Computed values

Compound	Symmetry	Theory	Remark	Result
SnCs$_{2}$Te$_{4}$	Pnma, orthorhombic	r²SCAN+rVV10 shifted to the HSE06 gap	-	calculated onset energy in excess of the band gap E$_{g}$ 0.06 eV; lowest photon energy with direct absorption coefficient α$_{dir}$ ≥ 10 μm⁻¹ 1.69 eV; α at 589 nm (direct transitions only) 28 per μm; photovoltaic efficiency limit of a 0.5 μm film from direct optical transitions 30.8 %
TiTaVO6	P42nm	r²SCAN+U shifted to the HSE06 gap	-	calculated onset energy in excess of the band gap E$_{g}$ 0.12 eV; lowest photon energy with direct absorption coefficient α$_{dir}$ ≥ 10 μm⁻¹ 3.21 eV; α at 589 nm (direct transitions only) 0.00 per μm; photovoltaic efficiency limit of a 0.5 μm film from direct optical transitions 6.8 %
PdCuSbSe$_{3}$	P2$_{1}$2$_{1}$2$_{1}$, orthorhombic	r²SCAN shifted to the HSE06 gap	-	calculated onset energy in excess of the band gap E$_{g}$ 0.23 eV; lowest photon energy with direct absorption coefficient α$_{dir}$ ≥ 10 μm⁻¹ 1.41 eV; α at 589 nm (direct transitions only) 51 per μm; photovoltaic efficiency limit of a 0.5 μm film from direct optical transitions 27.0 %
NpU$_{3}$Na$_{3}$N$_{8}$	R$\bar{3}$m, rhombohedral	r²SCAN shifted to the HSE06 gap	-	calculated onset energy in excess of the band gap E$_{g}$ 0.35 eV; lowest photon energy with direct absorption coefficient α$_{dir}$ ≥ 10 μm⁻¹ 4.19 eV; α at 589 nm (direct transitions only) 0.00 per μm; photovoltaic efficiency limit of a 0.5 μm film from direct optical transitions 9.4 %
CrAc$_{2}$TeO$_{8}$	P$\bar{1}$, triclinic	r²SCAN shifted to the HSE06 gap	-	calculated onset energy in excess of the band gap E$_{g}$ 0.02 eV; lowest photon energy with direct absorption coefficient α$_{dir}$ ≥ 10 μm⁻¹ 3.52 eV; α at 589 nm (direct transitions only) 0.00 per μm; photovoltaic efficiency limit of a 0.5 μm film from direct optical transitions 6.6 %
K2PdBr4F2	C2/m	r²SCAN+rVV10 shifted to the HSE06 gap	-	calculated onset energy in excess of the band gap E$_{g}$ 1.00 eV; lowest photon energy with direct absorption coefficient α$_{dir}$ ≥ 10 μm⁻¹ 2.60 eV; α at 589 nm (direct transitions only) 0.017 per μm; photovoltaic efficiency limit of a 0.5 μm film from direct optical transitions 8.4 %
Mo$_{2}$Dy$_{5}$O$_{12}$	C2, monoclinic	r²SCAN+U shifted to the HSE06 gap	4f levels left out	calculated onset energy in excess of the band gap E$_{g}$ 0.26 eV; lowest photon energy with direct absorption coefficient α$_{dir}$ ≥ 10 μm⁻¹ 3.58 eV; α at 589 nm (direct transitions only) 0.39 per μm; photovoltaic efficiency limit of a 0.5 μm film from direct optical transitions 10.5 %
CrMg$_{3}$N$_{3}$	P6$_{3}$/mmc, hexagonal	r²SCAN shifted to the HSE06 gap	-	calculated onset energy in excess of the band gap E$_{g}$ 0.02 eV; lowest photon energy with direct absorption coefficient α$_{dir}$ ≥ 10 μm⁻¹ 1.64 eV; photovoltaic efficiency limit of a 0.5 μm film from direct optical transitions 29.7 %
MgKSb	P4/nmm, tetragonal	r²SCAN+rVV10 shifted to the HSE06 gap	-	calculated onset energy in excess of the band gap E$_{g}$ 0.26 eV; lowest photon energy with direct absorption coefficient α$_{dir}$ ≥ 10 μm⁻¹ 2.91 eV; α at 589 nm (direct transitions only) 0.35 per μm; photovoltaic efficiency limit of a 0.5 μm film from direct optical transitions 16.6 %
CrCa$_{6}$N$_{5}$	P6$_{3}$/mcm, hexagonal	r²SCAN shifted to the HSE06 gap	-	calculated onset energy in excess of the band gap E$_{g}$ 0.00 eV; lowest photon energy with direct absorption coefficient α$_{dir}$ ≥ 10 μm⁻¹ 2.82 eV; α at 589 nm (direct transitions only) 5.0 per μm; photovoltaic efficiency limit of a 0.5 μm film from direct optical transitions 19.5 %
AuMnCs$_{2}$S$_{4}$	Amm2, orthorhombic	r²SCAN+rVV10 shifted to the HSE06 gap	-	calculated onset energy in excess of the band gap E$_{g}$ 0.63 eV; lowest photon energy with direct absorption coefficient α$_{dir}$ ≥ 10 μm⁻¹ 3.21 eV; α at 589 nm (direct transitions only) 0.00 per μm; photovoltaic efficiency limit of a 0.5 μm film from direct optical transitions 5.4 %
OsIBr$_{3}$	Cc, monoclinic	r²SCAN+rVV10 shifted to the HSE06 gap	-	calculated onset energy in excess of the band gap E$_{g}$ 0.07 eV; lowest photon energy with direct absorption coefficient α$_{dir}$ ≥ 10 μm⁻¹ 1.01 eV; α at 589 nm (direct transitions only) 25 per μm; photovoltaic efficiency limit of a 0.5 μm film from direct optical transitions 28.5 %
Y$_{3}$O$_{3}$Se	R$\bar{3}$, rhombohedral	r²SCAN shifted to the HSE06 gap	-	calculated onset energy in excess of the band gap E$_{g}$ 0.51 eV; lowest photon energy with direct absorption coefficient α$_{dir}$ ≥ 10 μm⁻¹ 1.83 eV; α at 589 nm (direct transitions only) 15 per μm; photovoltaic efficiency limit of a 0.5 μm film from direct optical transitions 18.1 %
Ca3Ga2P4	C2/c	r²SCAN shifted to the HSE06 gap	-	calculated onset energy in excess of the band gap E$_{g}$ 0.68 eV; lowest photon energy with direct absorption coefficient α$_{dir}$ ≥ 10 μm⁻¹ 2.77 eV; α at 589 nm (direct transitions only) 0.30 per μm; photovoltaic efficiency limit of a 0.5 μm film from direct optical transitions 13.1 %
CoBi$_{3}$O$_{6}$	Cmc2$_{1}$, orthorhombic	r²SCAN+U shifted to the HSE06 gap	-	calculated onset energy in excess of the band gap E$_{g}$ 0.17 eV; lowest photon energy with direct absorption coefficient α$_{dir}$ ≥ 10 μm⁻¹ 2.99 eV; α at 589 nm (direct transitions only) 0.00 per μm; photovoltaic efficiency limit of a 0.5 μm film from direct optical transitions 8.8 %
SnLiNa$_{2}$Br$_{6}$	R3, rhombohedral	r²SCAN+rVV10 shifted to the HSE06 gap	-	calculated onset energy in excess of the band gap E$_{g}$ 0.08 eV; lowest photon energy with direct absorption coefficient α$_{dir}$ ≥ 10 μm⁻¹ 3.46 eV; α at 589 nm (direct transitions only) 0.00 per μm; photovoltaic efficiency limit of a 0.5 μm film from direct optical transitions 2.8 %
Ti2RhIrSb2	Pm	r²SCAN shifted to the HSE06 gap	-	calculated onset energy in excess of the band gap E$_{g}$ 0.72 eV; lowest photon energy with direct absorption coefficient α$_{dir}$ ≥ 10 μm⁻¹ 2.55 eV; α at 589 nm (direct transitions only) 0.21 per μm; photovoltaic efficiency limit of a 0.5 μm film from direct optical transitions 11.7 %
PbTl$_{4}$I$_{6}$	Pbam, orthorhombic	r²SCAN shifted to the HSE06 gap + SOC	-	calculated onset energy in excess of the band gap E$_{g}$ 0.21 eV; lowest photon energy with direct absorption coefficient α$_{dir}$ ≥ 10 μm⁻¹ 2.74 eV; α at 589 nm (direct transitions only) 0.00 per μm; photovoltaic efficiency limit of a 0.5 μm film from direct optical transitions 13.4 %
PtCuBiSe$_{3}$	P2$_{1}$2$_{1}$2$_{1}$, orthorhombic	r²SCAN shifted to the HSE06 gap	-	calculated onset energy in excess of the band gap E$_{g}$ 0.13 eV; lowest photon energy with direct absorption coefficient α$_{dir}$ ≥ 10 μm⁻¹ 1.37 eV; α at 589 nm (direct transitions only) 52 per μm; photovoltaic efficiency limit of a 0.5 μm film from direct optical transitions 27.3 %
AgKTeBr$_{6}$	P312, trigonal	r²SCAN shifted to the HSE06 gap + SOC	-	calculated onset energy in excess of the band gap E$_{g}$ 0.05 eV; lowest photon energy with direct absorption coefficient α$_{dir}$ ≥ 10 μm⁻¹ 3.19 eV; α at 589 nm (direct transitions only) 0.00 per μm; photovoltaic efficiency limit of a 0.5 μm film from direct optical transitions 9.7 %
InBiK$_{2}$Br$_{6}$	R3, rhombohedral	r²SCAN+rVV10 shifted to the HSE06 gap	-	calculated onset energy in excess of the band gap E$_{g}$ 0.02 eV; lowest photon energy with direct absorption coefficient α$_{dir}$ ≥ 10 μm⁻¹ 2.70 eV; α at 589 nm (direct transitions only) 0.00 per μm; photovoltaic efficiency limit of a 0.5 μm film from direct optical transitions 17.5 %
Rb2LaNpTe4	P2/m	r²SCAN+rVV10 shifted to the HSE06 gap	-	calculated onset energy in excess of the band gap E$_{g}$ 0.19 eV; lowest photon energy with direct absorption coefficient α$_{dir}$ ≥ 10 μm⁻¹ 2.53 eV; α at 589 nm (direct transitions only) 0.30 per μm; photovoltaic efficiency limit of a 0.5 μm film from direct optical transitions 18.0 %
AlInF$_{4}$	C2/m, monoclinic	r²SCAN+rVV10 shifted to the HSE06 gap	-	calculated onset energy in excess of the band gap E$_{g}$ 0.02 eV; lowest photon energy with direct absorption coefficient α$_{dir}$ ≥ 10 μm⁻¹ 2.86 eV; α at 589 nm (direct transitions only) 0.00 per μm; photovoltaic efficiency limit of a 0.5 μm film from direct optical transitions 6.8 %
CuAsP	P2$_{1}$/c, monoclinic	r²SCAN shifted to the HSE06 gap	-	calculated onset energy in excess of the band gap E$_{g}$ 0.25 eV; lowest photon energy with direct absorption coefficient α$_{dir}$ ≥ 10 μm⁻¹ 1.97 eV; α at 589 nm (direct transitions only) 13 per μm; photovoltaic efficiency limit of a 0.5 μm film from direct optical transitions 26.1 %
K3TeS2	P-62m	r²SCAN+rVV10 shifted to the HSE06 gap	-	calculated onset energy in excess of the band gap E$_{g}$ 1.56 eV; lowest photon energy with direct absorption coefficient α$_{dir}$ ≥ 10 μm⁻¹ 2.69 eV; α at 589 nm (direct transitions only) 0.089 per μm; photovoltaic efficiency limit of a 0.5 μm film from direct optical transitions 4.4 %
CaBiO3	P21/c	r²SCAN shifted to the HSE06 gap	-	calculated onset energy in excess of the band gap E$_{g}$ 0.67 eV; lowest photon energy with direct absorption coefficient α$_{dir}$ ≥ 10 μm⁻¹ 2.30 eV; α at 589 nm (direct transitions only) 0.00 per μm; photovoltaic efficiency limit of a 0.5 μm film from direct optical transitions 11.1 %
C$_{30}$H$_{16}$N$_{4}$	P$\bar{1}$, triclinic	r²SCAN+rVV10 shifted to the HSE06 gap	-	calculated onset energy in excess of the band gap E$_{g}$ 0.06 eV; lowest photon energy with direct absorption coefficient α$_{dir}$ ≥ 10 μm⁻¹ 1.93 eV; photovoltaic efficiency limit of a 0.5 μm film from direct optical transitions 24.4 %
Ba$_{3}$AsP$_{2}$	P$\bar{6}$2m, hexagonal	r²SCAN+rVV10 shifted to the HSE06 gap	-	calculated onset energy in excess of the band gap E$_{g}$ 0.46 eV; lowest photon energy with direct absorption coefficient α$_{dir}$ ≥ 10 μm⁻¹ 1.88 eV; α at 589 nm (direct transitions only) 20 per μm; photovoltaic efficiency limit of a 0.5 μm film from direct optical transitions 20.9 %
MoK$_{2}$Br$_{5}$Cl	C2, monoclinic	r²SCAN+U+rVV10 shifted to the HSE06 gap	-	calculated onset energy in excess of the band gap E$_{g}$ 0.12 eV; lowest photon energy with direct absorption coefficient α$_{dir}$ ≥ 10 μm⁻¹ 3.81 eV; α at 589 nm (direct transitions only) 7.0 per μm; photovoltaic efficiency limit of a 0.5 μm film from direct optical transitions 29.0 %
Sr$_{3}$As$_{2}$	Pnma, orthorhombic	r²SCAN+rVV10 shifted to the HSE06 gap	-	calculated onset energy in excess of the band gap E$_{g}$ 0.16 eV; lowest photon energy with direct absorption coefficient α$_{dir}$ ≥ 10 μm⁻¹ 2.24 eV; α at 589 nm (direct transitions only) 7.4 per μm; photovoltaic efficiency limit of a 0.5 μm film from direct optical transitions 27.3 %
AlCsH	R$\bar{3}$m, rhombohedral	r²SCAN+rVV10 shifted to the HSE06 gap	-	calculated onset energy in excess of the band gap E$_{g}$ 0.06 eV; lowest photon energy with direct absorption coefficient α$_{dir}$ ≥ 10 μm⁻¹ 1.02 eV; α at 589 nm (direct transitions only) 32 per μm; photovoltaic efficiency limit of a 0.5 μm film from direct optical transitions 8.0 %
Cr$_{2}$Tl$_{2}$GeS$_{6}$	C2/m, monoclinic	r²SCAN shifted to the HSE06 gap	-	calculated onset energy in excess of the band gap E$_{g}$ 0.43 eV; lowest photon energy with direct absorption coefficient α$_{dir}$ ≥ 10 μm⁻¹ 2.32 eV; α at 589 nm (direct transitions only) 5.5 per μm; photovoltaic efficiency limit of a 0.5 μm film from direct optical transitions 20.6 %